Simulation summary

When orthorhombic strontium rhodium oxide Sr$_{2}$RhO$_{3}$ (Immm) is calculated with r2SCAN, harmonic, the r2SCAN most negative phonon frequency (0 if no imaginary modes) is 0 cm^-1, the upper limit of the r2SCAN phonon spectrum is 776 cm^-1, the r²SCAN mean phonon frequency is 267 cm^-1, the r2SCAN ratio of the top to the bottom of the first phonon gap (1 if gapless) is 1.06, the zero-point energy E$_{ZP}$ from r2SCAN phonons is 49.6 meV atom⁻¹ and the r2SCAN vibrational entropy at 298 K is 150.0 J/(mol K).